| compound | symmetry | method | incompressibility [GPa] |
|---|---|---|---|
| LaFeN₃ | C2/m | r2SCAN meta-GGA | 86 |
| LaNi₄Zn | P6̄m2 | r2SCAN meta-GGA | 136 |
| Sr3PbTe4 | P4/mmm | DFT (PBEsol) | 38 |
| Rb₂Te | P6₃/mmc | r2SCAN+rVV10 | 16 |